## Au2Cr in P63/mmc, hexagonal
DFT-r2SCAN results
remark: not the ground state
lowest zone-center optical phonon frequency (negative if imaginary): 36.94 1/cm

## In2ScAlN4 in I4/mmm, tetragonal, pressure: 8 GPa
DFT-r2SCAN results
lowest zone-center optical phonon frequency (negative if imaginary): -162.9 1/cm

## Sr3Ba3P3ICl2 in Cm, monoclinic, -2.4% (001) biaxial strain
DFT-HSE06 results
lowest zone-center optical phonon frequency (negative if imaginary): 57.24 1/cm

## ZnSc3C in Pm-3m, cubic
PET-OMAD-S (machine-learned potential) results
lowest zone-center optical phonon frequency (negative if imaginary): 115.9 1/cm

## ULi4O5 in I4/m, tetragonal, +1.5% (001) biaxial strain
DFT-r2SCAN results
lowest zone-center optical phonon frequency (negative if imaginary): 146.2 1/cm
mean electronic dielectric constant ε_∞: 3.937
static refractive index n(0) averaged over directions: 1.984
Δn (n_e − n_o): 0.063

## hexagonal C40 TiSi2
DFT-HSE06 results
lowest zone-center optical phonon frequency (negative if imaginary): 149.2 1/cm

## SnCd2SiP4 in I-4, tetragonal
PET-OMat-S (machine-learned potential) results
lowest zone-center optical phonon frequency (negative if imaginary): 61.31 1/cm

## Ni3Au in Pm-3m, cubic, cell parameters taken from AuCu3
DFT-r2SCAN results
lowest zone-center optical phonon frequency (negative if imaginary): 100.7 1/cm

## Ga2TeS in P63mc, hexagonal, pressure: 4 GPa
r²SCAN+D3(BJ) results
lowest zone-center optical phonon frequency (negative if imaginary): 28.71 1/cm

## SrLi2Rb2P2 in R-3m, rhombohedral
MACE-MPA-0 (machine-learned potential) results
lowest zone-center optical phonon frequency (negative if imaginary): 40.85 1/cm

## CuLuSi in P63mc, hexagonal
DFT-r2SCAN results
lowest zone-center optical phonon frequency (negative if imaginary): 98.90 1/cm

## Zr5W in C2/m
MACE-MPA-0 (machine-learned potential) results
lowest zone-center optical phonon frequency (negative if imaginary): 54.52 1/cm